Calculated properties

r2SCAN+rVV10 predicts that Tl2HgTcCl8 [P-1] has a closest Hg–Cl contact distance of 2.29 Å, a closest Tc–Cl contact distance of 2.36 Å and a closest Tl–Cl contact distance of 3.11 Å.
r2SCAN+rVV10 predicts that monoclinic Sn₂SBrCl [P2/c] has an electron DOS mass m_de of 0.36 m0, a N_C (300 K) of 5.4e+18 cm^-3, an energy offset of the second conduction band from the first of 0.69 eV, an effective mass of holes of 0.31 m0, a m_h* (DOS) of 0.39 m0 and an effective DOS N_v (T = 300 K) of 6e+18 cm^-3.
r2SCAN + spin-orbit coupling predicts that Na2Ca3Si3O10 [C2/c] has a SOC-induced valence-band spin splitting of 0.00 meV, a valence-band spin-splitting coefficient α of 0.00 eV Å, a spin splitting Δ_CB of 0.00 meV and a linear spin-splitting coefficient of the conduction band of 0.00 eV Å.
r²SCAN gives tetragonal Sr₂Pt₃GaGe₄ [P4̄m2] an absorptive part of the interband relative permittivity at 0.5 eV of 66, an absorptive part of the interband relative permittivity at 0.75 eV of 39, an absorptive part of the interband relative permittivity at 1 eV of 27, an absorptive part of the interband relative permittivity at 1.25 eV of 20, an absorptive part of the interband relative permittivity at 1.5 eV of 22 and an absorptive part of the interband relative permittivity at 2 eV of 16.
r²SCAN predicts that tetragonal Sr₂FeO₄ [I4/mmm] has an energy width of the spin-wave spectrum of 305 meV.
r2SCAN and r2SCAN+rVV10 predicts that orthorhombic YAlSe₃ [Ama2] has a highest linear electro-optical (Pockels) coefficient of 3.01 pm/V, a largest product of the cubed refractive index and the Pockels coefficient of 40.5 pm/V and a max. EO figure of merit n³r/ε_r (ε_r parallel to the field) of 3.90 pm/V.
r2SCAN+U predicts that monoclinic KCo(HCO₂)₃ [C2/c] has a magnetization M of 0.21 μ_B/atom.
r²SCAN gives monoclinic Ga₂Si₂O₇ [C2/c] a magnetization M of 0.00 μ_B/atom.
r2SCAN + spin-orbit coupling gives orthorhombic HgCrO₄ [Cmcm] an intrinsic Seebeck coefficient along the a axis at 900 K of -215 uV/K, an undoped b-axis Seebeck coefficient at 900 K of -114 uV/K and a Seebeck coefficient S_c of the undoped material at 900 K of -47 uV/K.
r²SCAN predicts that monoclinic Ta₂NiPdAl₂ [C2/m] has a lowest optical phonon frequency at Γ (imaginary shown as negative) of 87.36 cm^-1.
r2SCAN with HSE06 band edges predicts that Ag(In) in spinel AgIn₅S₈ (4c site (0.25, 0.25, 0.25), most favorable growth conditions for this defect) (remark: further charges may be stable) has a formation energy with the Fermi level at midgap of 1.06 eV.
r²SCAN predicts that monoclinic AgSnTeO₆ [C2/c] has a Te 5s PDOS per atom integrated over occupied states of 0.7, an occupied Te 5s band center relative to the valence band maximum of -9.94 eV, a Te 5p PDOS per atom integrated over occupied states of 1.3, an occupied Te 5p band center relative to the valence band maximum of -5.71 eV, an O 2p PDOS per atom integrated over occupied states of 5.0 and an occupied O 2p band center relative to the valence band maximum of -2.98 eV.